Simulation summary

At the HSE03+SOC level, Au2AgZn (Cmmm) shows a volume of 17 Å³/atom.

According to r²SCAN+rVV10, Pnnm PtGe2(110) on P4/nmm LaCuOSe(100), fit 4 has a shortest distance across of 1.93 Å and an interface dipole of 0.909 eV.